Compound; Symmetry; System; Theory; Result
1T-ZrTe2; -; iron-on-zirconium substitution, 1 out of 9; HSE06; "density of states within about 0.4 eV of the Fermi level 0.198 states/eV per atom; spin polarisation near the Fermi level 17.15 %; net spin moment of the cell 4.811 μB; largest spin moment on one atom 3.818 μB"
La2GdMg3Ir2Pd; Amm2; -; r2SCAN; net moment 0.82 μB per atom
Cu3CaGe4O12; No. 204; -; r2SCAN + spin-orbit coupling; orbital moments (spins along a, Cu) 0.043 μB
Mg2B; No. 166; -; r2SCAN; "nearest neighbours (B–B) 1.82 Å; nearest neighbours (Mg–B) 2.44 Å; nearest neighbours (Mg–Mg) 3.15 Å"
CrMnMgS4; No. 15; -; r2SCAN; distance to the next valence band of its spin 0.73 eV
Ba2MgAu4Zn3; P-4m2; -; r2SCAN; states at Fermi level with spin-orbit coupling 0.40 per eV per atom
ZnPd2Y; No. 194; -; r2SCAN; bulk modulus 112 GPa
Ca3AsN; Pnma; -; HSE06 + spin-orbit coupling; undoped Seebeck coefficient (900 K) -119 μV/K